## Ba2GaGeN (P21/m), silicon-on-gallium substitution, optimal growth conditions for forming the defect
r2SCAN+rVV10 with HSE06 band edges results
remark: further charges may be stable
formation energy with the Fermi level at midgap: 1.59 eV

## BaTaF7 (Pa-3), Ti on Ta's site, in the growth that favours it most
r2SCAN with HSE06 band edges results
remark: further charges may be stable
formation energy with the Fermi level at midgap: 0.17 eV

## SeTe2Zn3 (Cc), interstitial hydrogen atom, optimal growth conditions for forming the defect
r2SCAN+rVV10 with HSE06 band edges results
formation energy with the Fermi level at midgap: 2.21 eV

## BiSbTe3 (P2/m), antimony monovacancy, optimal growth conditions for forming the defect
r2SCAN+rVV10 with HSE06 band edges results
remark: further charges may be stable
formation energy with the Fermi level at midgap: 0.32 eV

## Ag2W2O7 (silver ditungstate) (P-1), nitrogen-on-oxygen substitution, 2i site at (0.11, 0.14, 1.0), in equilibrium with the host's decomposition products
r2SCAN with HSE06 band edges results
formation energy with the Fermi level at midgap: 4.23 eV

## ordered Cd0.5Zn0.5Te (R3m), native cadmium interstitial, optimal growth conditions for forming the defect
r2SCAN+rVV10 with HSE06 band edges results
remark: further charges may be stable
formation energy with the Fermi level at midgap: 1.58 eV

## zinc blende Ge0.5Si0.5, antimony-on-germanium substitution, optimal growth conditions for forming the defect
r2SCAN with HSE06 band edges results
remark: further charges may be stable
formation energy with the Fermi level at midgap: 0.90 eV

## Tb2SiCl2 (P-3m1), O on Cl's site, in the growth that favours it most
r2SCAN+rVV10 with HSE06 band edges results
formation energy with the Fermi level at midgap: 2.20 eV